formula & symmetry & system & method & cleaving energy [J/m²] \\
\hline
Cu$_{2}$TeCl$_{6}$ & R$\bar{3}$, #148 & 2D sheet, 1L & SevenNet-0+D3(BJ) (machine-learned potential) & 0.25 \\